[r²SCAN] tetragonal Ge₄Zr₅ (P4/m, no. 83): unit cell volume (9 atoms) = 188.7 Å³, volume per atom = 20.97 Å³
[r²SCAN] cubic Cs₂F₆RbSc (Fm3̄m, no. 225): unit cell volume (Z = 4) = 823.2 Å³
[mBEEF] rhombohedral Al₄BNSb₄ (R3m, no. 160): unit cell volume (hexagonal axes, 30 atoms) = 687.5 Å³
[HSE06] tetragonal LiS₂Sc (I4₁/amd, no. 141): unit cell volume (Z = 4) = 283.0 Å³